PtMg (No. 123); PBEsol; unit cell volume (Z = 1): 30.66 Å³
AlGaSc$_3$Sb$_5$ (No. 44); PBEsol; unit cell volume (Z = 2): 649.5 Å³
Sm$_2$O$_3$ (No. 12); revTPSS; volume of the unit cell: 449.4 Å³; number of formula units Z: 6
CoFe$_2$CrTi$_4$ (No. 160); SevenNet-0 (machine-learned potential); cell volume V (hexagonal axes): 317.2 Å³; number of formula units Z: 3
PtCs$_2$F$_2$Br$_2$ (No. 25); SevenNet-0 (machine-learned potential); unit cell volume (7 atoms): 245.7 Å³; volume per atom: 35.09 Å³
NiCrB$_8$ (No. 12); LDA; cell volume: 145.8 Å³; number of formula units Z: 2
rock-salt ScN (Fm-3m); LDA; volume of the unit cell (8 atoms): 87.19 Å³; volume per atom: 10.90 Å³
PtNi$_2$Cd$_6$ (No. 164); PBEsol; volume of the unit cell (9 atoms): 152.9 Å³
Mg$_2$BaAs$_2$O$_8$ (No. 148); PBEsol; volume of the conventional unit cell (hexagonal axes, Z = 3): 508.7 Å³
beta-Li$_3$AsO$_4$; BLYP; volume of the conventional unit cell (Z = 2): 182.2 Å³
KHTe (No. 1); PBEsol; volume of the conventional unit cell: 167.9 Å³; number of atoms in the cell: 6
HgMg$_2$Sr (No. 63); r2SCAN; cell volume V (16 atoms): 446.9 Å³
SnTiZrBa$_3$O$_9$ (No. 38); PBE; volume of the conventional unit cell (30 atoms): 430.0 Å³
Zr6PdAl (I4/mmm); r2SCAN; cell volume (16 atoms): 339.4 Å³
In3P2As (I-4m2); GFN1-xTB (tight binding); cell volume: 324.5 Å³; number of formula units Z: 2; volume per atom: 27.05 Å³
Al$_3$CuNiRu (No. 38); HSE06; unit cell volume: 157.3 Å³; number of atoms in the cell: 12; volume per atom: 13.11 Å³
CsBrCl$_4$ (No. 2); r2SCAN; unit cell volume: 400.9 Å³; number of formula units Z: 2
Si$_4$GeSn$_3$ (No. 3); MACE-MPA-0 (machine-learned potential); unit cell volume: 207.2 Å³; number of formula units Z: 1
Mo$_2$ZrHfSi$_2$ (No. 31); PBEsol; unit cell volume: 196.0 Å³; number of formula units Z: 2
SnS$_2$ (No. 227); PBE+D3; unit cell volume: 1150 Å³; number of atoms in the cell: 48
Cs$_2$H$_2$SSe (No. 6); r2SCAN; cell volume V (6 atoms): 196.8 Å³; volume per atom: 32.79 Å³
Sb$_4$As$_3$Br$_3$ (No. 12); PBE+D3(BJ); cell volume V (Z = 2): 554.0 Å³
Al$_3$BN$_4$ (No. 8); PBE; unit cell volume: 151.8 Å³; number of atoms in the cell: 16
Sn$_4$C$_3$Ge (No. 121); PBEsol; unit cell volume: 296.6 Å³; number of atoms in the cell: 16; volume per atom: 18.54 Å³